Computed values

crystal & space group & method & result \\
\hline
LaPd2Cu & Pnma & r2SCAN & number of 5d electrons per lanthanum atom in filled states 2.1; lanthanum 5d band centre (filled states only, Fermi level at zero) -2.77 eV; number of 4f electrons per lanthanum atom in filled states 0.2; lanthanum 4f band centre (filled states only, Fermi level at zero) -2.41 eV; number of 4d electrons per palladium atom in filled states 9.3; palladium 4d band centre (filled states only, Fermi level at zero) -2.98 eV \\
C$_{11}$H$_{9}$NO$_{4}$ & P2$_{1}$, #4 & r2SCAN+rVV10 & number of 2p electrons per carbon atom in filled states 2.6; centre of gravity of the occupied C 2p states with respect to the top of the valence band -4.57 eV; number of 1s electrons per hydrogen atom in filled states 0.7; centre of gravity of the occupied H 1s states with respect to the top of the valence band -5.03 eV; number of 2p electrons per oxygen atom in filled states 4.6; centre of gravity of the occupied O 2p states with respect to the top of the valence band -3.31 eV \\